{"compound": "Ba5Sn", "space_group": "P4/mmm, no. 123", "method": "r²SCAN", "remark": "doubtful: two programs disagree under PBEsol", "lattice constant c [Å]": 17.92}
{"compound": "K4Zn2GeSi", "space_group": "Amm2, no. 38", "method": "r²SCAN", "computed least direct gap [eV]": 0.78}
{"compound": "La2Cu4GaSn3", "space_group": "P-4m2, no. 115", "method": "r²SCAN", "plasma frequency [eV]": 4.70, "rms Fermi velocity [×10⁵ m/s]": 6.82, "resistivity times mean free path [×10⁻¹⁶ Ω m²]": 15.9, "lowest plasma frequency [eV]": 3.79, "highest plasma frequency [eV]": 5.10, "resistivity times mean free path along best axis [×10⁻¹⁶ Ω m²]": 13.7}
{"compound": "CoxMn1−xSi (x = 0.75)", "space_group": "P213, no. 198", "system": "random alloy", "method": "r²SCAN", "mean nearest neighbour distances (Co–Co) [Å]": 2.71, "mean nearest neighbour distances (Co–Mn) [Å]": 2.73, "mean nearest neighbour distances (Co–Si) [Å]": 2.37, "mean nearest neighbour distances (Mn–Mn) [Å]": 2.69, "mean nearest neighbour distances (Mn–Si) [Å]": 2.38}
{"compound": "YScZn2", "space_group": "P4/mmm, no. 123", "method": "r²SCAN", "interband ε2 (0.5 eV)": 14, "interband ε2 (0.75 eV)": 9.2, "interband ε2 (1 eV)": 12, "interband ε2 (1.25 eV)": 20, "interband ε2 (1.5 eV)": 20, "interband ε2 (2 eV)": 18}
{"compound": "In4AlP5", "space_group": "I-4, no. 82", "method": "r²SCAN", "lowest optical phonon at the zone centre (negative if imaginary) [cm⁻¹]": 79.70, "mean lattice thermal conductivity at 300 K [W/(m K)]": 35.25, "lattice thermal conductivity across the c axis at 300 K [W/(m K)]": 35.44, "lattice thermal conductivity along the c axis at 300 K [W/(m K)]": 34.87, "mean lattice thermal conductivity at 300 K with a single isotope of each element [W/(m K)]": 35.41}
{"compound": "Ta4NbMo7", "space_group": "I4/mmm, no. 139", "method": "PBEsol", "volume [Å³/atom]": 16.1}
{"compound": "HfTiGe2C4", "space_group": "P3m1, no. 156", "system": "keeping the HfTiSi2C4 lattice", "method": "r²SCAN", "lowest optical phonon at the zone centre (negative if imaginary) [cm⁻¹]": 34.99, "mean electronic relative permittivity": 11.38, "long-wavelength refractive index (mean over directions)": 3.374}